r2SCAN meta-GGA predicts that Co4Ge (No. 15) (remark: another spin order may be lower) has a magnetic moment of 6.48 μB/formula unit.

DFT (PBE) gives γ′-Ni3Al (No. 221) a magnetic moment of 0.67 μB/formula unit.

r2SCAN meta-GGA gives Hf3V2Ga3 (No. 193) a magnetic moment of 0.00 μB/formula unit.

r2SCAN meta-GGA predicts that TiW3Si2 (No. 1) has a magnetic moment of 0.00 μB/formula unit.

DFT (PBE) gives Sr2TiRuO6 (No. 87) a magnetic moment of 2.0 μB/formula unit.

DFT (PBE) predicts that LaFeO3 (No. 221) (remark: another spin order may be lower) has a magnetic moment of 3.00 μB/formula unit.

r2SCAN+U+rVV10 gives NaFeAuI5 (No. 15) a magnetic moment of 0.00 μB/formula unit.

r2SCAN meta-GGA gives RbNi3Al8O17 (No. 160) (remark: another spin order may be lower) a magnetic moment of 3.02 μB/formula unit.

DFT (PBE) predicts that RbCrF3 (No. 140) has a magnetic moment of 0.00 μB/formula unit.

revTPSS predicts that L21 Fe2TiGa has a magnetic moment of 0.9 μB/formula unit.

r2SCAN meta-GGA gives Zr8C3N4 (No. 12) a magnetic moment of 0.00 μB/formula unit.

r2SCAN meta-GGA gives Be3Al4O9 (P-1) a magnetic moment of 0.00 μB/formula unit.